DFT results

According to PET-MAD-S 1.6 (machine-learned potential), a nanosheet of PbSnSe2 (remark: doubtful: it includes the strain energy of another functional's geometry) has a formation energy per atom of -0.38 eV per atom.

At the HSE06 hybrid DFT level, Ba24Bi15O60(AsO4) (space group R3m) shows a computed energy gap including spin-orbit interaction of 3.00 eV.

According to r2SCAN meta-GGA, Ca2SnPbAsP (space group P4mm) (under biaxial strain of +3% in the (001) plane) has a cell length a of 4.382 Å, a unit cell dimension c of 8.947 Å, a theoretical density of 4.949 g/cm^3, an average nearest-neighbor distance ⟨d_NN⟩ of 2.666 Å, a minimum first-shell distance around As of 2.637 Å and a d_max from As to its first coordination shell of 3.100 Å.

According to HSE06 with spin-orbit coupling where it matters, averaged at 300 K, over all directions, Mg2ZnBeTe4 (space group Pc) has a HSE06 mean hole effective mass m_h* of 0.75 m_0.

According to r²SCAN+rVV10, LuBr2Cl (space group C2/m) has an effective mass of holes at an angle of 3° to [101] of 0.77 m_0, an effective mass of holes at an angle of 5° to [10−1] of 2.8 m_0 and an effective hole mass parallel to b of 3.9 m_0.

According to r2SCAN meta-GGA, a (11-21)-oriented surface of GdPdZn (space group P-62m) (terminated by PdZn over Gd) has a WF of 3.67 eV.

At the r²SCAN+rVV10 level, ScInS3 (space group R-3) shows a formation energy per atom of -1.46 eV per atom.

At the r2SCAN meta-GGA level, the neutral Va_O defect in columbite-type magnesium metavanadate (space group Pbcn) (Wyckoff position 8d at (0.25, 0.36, 0.4), in the O-rich limit) shows a formation energy of 3.22 eV.

At the HSE06 hybrid DFT level, Cs6MgTl6Ge6 (space group R-3) (temperature: 300) shows a largest principal value of the lattice thermal conductivity tensor at room temperature (HSE06, phonon BTE) of 0.23 W m⁻¹ K⁻¹, a mean lattice contribution to the thermal conductivity at room temperature with all elements monoisotopic (Boltzmann equation, HSE06) of 0.23 W m⁻¹ K⁻¹, a relative contribution of four-phonon processes to the scattering of heat-carrying modes at room temperature, from the Boltzmann transport equation with HSE06 of 12.4 %, a phonon mean free path at 50% cumulative lattice thermal conductivity at room temperature (BTE, HSE06) of 18.2 nm, a lattice thermal conductivity κ_a at room temperature (Boltzmann transport, HSE06 hybrid functional) of 0.23 W m⁻¹ K⁻¹ and a lattice contribution to the thermal conductivity along b at room temperature (Boltzmann transport, HSE06 hybrid functional) of 0.23 W m⁻¹ K⁻¹.

Measurements on TmAs (Fm-3m) find a formation enthalpy of -72.8 kcal/mol (NaCl structure). At the BLYP level, rock salt thulium arsenide shows a formation energy per atom of -1.50 eV per atom.

At the HSE06 hybrid DFT level, In8AlAs9 (space group Cmc21) shows a computed energy gap including spin-orbit interaction of 0.60 eV.

According to r²SCAN+rVV10, Cm4O3Br4 (space group Pmm2) has an electron effective mass of 2.30 m_0.

At the vdW-DF3-opt2 level, PtCoO2 delafossite (at 5 GPa) shows a volume per atom of 10.1 Å³ per atom.

According to r2SCAN meta-GGA, La3Pd4Sn4 (space group Immm) has a formation energy per atom of -0.84 eV per atom.

At the r2SCAN meta-GGA level, Ti4MnSb2 (space group I4/mcm) shows a MFA critical temperature T_c of 1050 K, a T_CW of 1050 K and a bandwidth of spin-wave excitations of 366 meV.

According to DFT (PBEsol), Sc2ZrCo3 (space group P4/mmm) has an elastic modulus C11 of 223.1 GPa, an elastic modulus C12 of 98.37 GPa, an elastic modulus C13 of 81.14 GPa, an elastic modulus C33 of 224.6 GPa, an elastic modulus C44 of 54.11 GPa and a ν (Hill average) of 0.303.